Sc2HfIr (space group #63); r2SCAN; resistivity times mean free path along worst axis: 45.2 ×10⁻¹⁶ Ω m²
InGa7Sb8 (space group #216); r2SCAN+rVV10; shear modulus: 32.5 GPa; Young's modulus: 81.2 GPa; Poisson ratio: 0.25; density: 5.61 g/cm³; hydrostatic bulk modulus: 54.1 GPa; universal anisotropy index: 0.44
BaCeP2 (space group #166); r2SCAN; density: 4.85 g/cm³; energy above competing phases: 39 meV/atom; cohesive energy: 4.66 eV/atom
CoRu7 (space group #187), neutral cobalt vacancy, Co-rich conditions; r2SCAN; formation energy: 2.13 eV
L12 titanium trialuminide, -3% axial strain in the [110] direction; r2SCAN; lowest optical phonon at the zone centre (negative if imaginary): 270.4 cm⁻¹
Mg5SSe4 (space group #139), (001) plane strained biaxially by -1.5%; r2SCAN (remark: without LO-TO splitting); highest zone-center phonon: 315 cm⁻¹
Ca3MoN3 (space group #176); r2SCAN; magnetic moment: 0.13 μB per atom
SeS (space group P1), at 6 GPa; r2SCAN+D4 (remark: doubtful); hole mass (harmonic mean over directions): 0.302 m_e
Pd3P2Se6S2 (space group #164); r2SCAN+rVV10; rms displacement at 298 K (S, c): 0.114 Å; rms displacement at 298 K (S, perpendicular to c): 0.191 Å
chromium diarsenide (CrAs2) (space group #58); r2SCAN; volume: 17.8 Å³ per atom
Sr2Pt3AgSi4 (space group #115); r2SCAN; mean Bader charge (Sr): 1.39 e; mean Bader charge (Pt): -1.60 e; mean Bader charge (Ag): -0.32 e; mean Bader charge (Si): 0.59 e
Mo6Ni3GaN2 (space group #155); r2SCAN; formation energy: -0.32 eV per atom
CaTi(PO4)2 (space group #12); r2SCAN with spin–orbit coupling; valence spin splitting: 0.00 meV; valence spin splitting coefficient α: 0.00 eV Å; conduction spin splitting: 0.00 meV; conduction spin splitting coefficient α: 0.00 eV Å
Ag2TeCl6 (space group #148); r2SCAN+rVV10; isochoric specific heat at 298 K: 0.387 J/(g K)
KNbTe2 (space group P31m); r2SCAN+rVV10; formation energy: -0.77 eV per atom
ZnBe2Se3 (space group #9), beryllium vacancy, Wyck. 4a, frac. coords. 0.0 0.25 0.5, most defect-favoring growth limit; r2SCAN with HSE06 band edges; formation energy with Fermi level in mid gap: 0.33 eV
AuCu2Hg (space group I-4m2); WC; formation energy: -0.05 eV per atom
CaAgSb (space group #62); r2SCAN; mean phonon frequency (Ca): 157 cm-1; mean phonon frequency (Ag): 74 cm-1; mean phonon frequency (Sb): 110 cm-1
Mo2GaC (0001) on top of PrMg2 (111); r2SCAN+rVV10; work of separation: 3.36 J/m²; shortest distance across: 2.86 Å; contact potential: 0.88 eV
Ga0.25Fe0.75N (space group #216), statistically disordered mixed crystal; r2SCAN; density: 5.43 g/cm³
Sr3MnN3 (space group #63), T/K = 600; r2SCAN; frequency below which heat is carried (50%): 50 cm-1; frequency below which heat is carried (90%): 180 cm-1
Pd2Pt3Ga (space group #12); r2SCAN; reflectance (450 nm): 60 %; reflectance (550 nm): 66 %; reflectance (633 nm): 69 %; reflectance (650 nm): 70 %
wurtzite lithium chloride; r2SCAN; refractive indices for light polarised (across c): 1.544; refractive indices for light polarised (along c): 1.552; vs experiment: LiCl (Fm-3m): refractive index = 1.662 (at 589 nm, 298 K); LiCl (NaCl type, Fm-3m): refractive index = 1.662 (at 589 nm, 291 K)
RuCuAl (space group #107); PET-OMat-S (machine-learned potential); lowest optical phonon at the zone centre (negative if imaginary): 180.3 cm⁻¹